First-principles data

crystal & symmetry & method & result \\
\hline
(NH4)4(HTeOF3)(HTeSO5F3)(SO4) & P1 & r2SCAN+rVV10 & C$_{24}$ -2.6 GPa; C$_{25}$ -1.6 GPa; C$_{26}$ 1.3 GPa; C$_{34}$ -0.4 GPa; C$_{35}$ -2.4 GPa; C$_{36}$ 0.3 GPa \\
AlRhF$_6$ & R$\bar{3}$, rhombohedral & r2SCAN & C$_{11}$ 109 GPa; C$_{12}$ -6.5 GPa; C$_{13}$ 47.6 GPa; C$_{33}$ 141 GPa; C$_{44}$ 83.3 GPa; C$_{14}$ -38.1 GPa \\
Ca$_4$InSnP$_2$ & Amm2, orthorhombic & r2SCAN+rVV10 & C$_{11}$ 95.7 GPa; C$_{12}$ 16.0 GPa; C$_{13}$ 20.6 GPa; C$_{22}$ 61.5 GPa; C$_{23}$ 22.4 GPa; C$_{33}$ 52.5 GPa \\
BP4S3Br3 & P21/m & r2SCAN+rVV10 & C$_{44}$ 7.9 GPa; C$_{55}$ 9.3 GPa; C$_{66}$ 7.5 GPa; C$_{15}$ 1.4 GPa; C$_{25}$ -1.6 GPa; C$_{35}$ -2.2 GPa \\
Y$_2$Mo$_3$O$_{12}$ & P$\bar{4}$2$_1$m, tetragonal & r2SCAN & C$_{11}$ 114 GPa; C$_{12}$ 45.8 GPa; C$_{13}$ 39.6 GPa; C$_{33}$ 113 GPa; C$_{44}$ 29.7 GPa; C$_{66}$ 35.0 GPa \\
MoMnNi6 & P4/mmm & r2SCAN & C$_{11}$ 311 GPa; C$_{12}$ 166 GPa; C$_{13}$ 169 GPa; C$_{33}$ 301 GPa; C$_{44}$ 139 GPa; C$_{66}$ 137 GPa \\
La$_2$Mg$_3$Rh$_2$ & C2/m, monoclinic & r2SCAN & C$_{44}$ 43.3 GPa; C$_{55}$ 34.1 GPa; C$_{66}$ 15.5 GPa; C$_{15}$ -0.7 GPa; C$_{25}$ -0.5 GPa; C$_{35}$ 3.5 GPa \\
Cs$_2$CaMgAs$_2$ & P$\bar{4}$m2, tetragonal & r2SCAN+rVV10 & C$_{11}$ 52.2 GPa; C$_{12}$ 14.0 GPa; C$_{13}$ 15.5 GPa; C$_{33}$ 36.5 GPa; C$_{44}$ 10.1 GPa; C$_{66}$ 27.6 GPa \\
Pd5S2 & C2/c & r2SCAN & C$_{11}$ 184 GPa; C$_{12}$ 115 GPa; C$_{13}$ 114 GPa; C$_{22}$ 156 GPa; C$_{23}$ 122 GPa; C$_{33}$ 183 GPa \\
ScPd2Zn & Fm-3m & r2SCAN & C$_{11}$ 139 GPa; C$_{12}$ 134 GPa; C$_{44}$ 53.9 GPa \\
V$_4$CrCo & P4/mmm, tetragonal & r2SCAN & C$_{11}$ 308 GPa; C$_{12}$ 114 GPa; C$_{13}$ 107 GPa; C$_{33}$ 251 GPa; C$_{44}$ 63.6 GPa; C$_{66}$ 50.2 GPa \\
Ba$_5$Y$_8$Ni$_4$O$_{21}$ & I4/m, tetragonal & r2SCAN+U & C$_{16}$ 5.8 GPa \\
RhBi$_3$Te & P2$_1$/m, monoclinic & r2SCAN+rVV10 & C$_{11}$ 60.0 GPa; C$_{12}$ 27.6 GPa; C$_{13}$ 30.0 GPa; C$_{22}$ 72.2 GPa; C$_{23}$ 26.0 GPa; C$_{33}$ 54.1 GPa \\
Ba$_2$Ag$_6$Ga$_3$ & P$\bar{6}$2m, hexagonal & r2SCAN & C$_{11}$ 69.8 GPa; C$_{12}$ 44.7 GPa; C$_{13}$ 38.7 GPa; C$_{33}$ 72.1 GPa; C$_{44}$ 8.1 GPa \\
LaV(PO$_4$)$_2$ & C2, monoclinic & r2SCAN+U & C$_{44}$ 63.1 GPa; C$_{55}$ 49.7 GPa; C$_{66}$ 43.7 GPa; C$_{15}$ -17.4 GPa; C$_{25}$ -16.6 GPa; C$_{35}$ -5.0 GPa \\
IOF3 & P212121 & r2SCAN+rVV10 & C$_{44}$ 26.1 GPa; C$_{55}$ 12.9 GPa; C$_{66}$ 18.4 GPa \\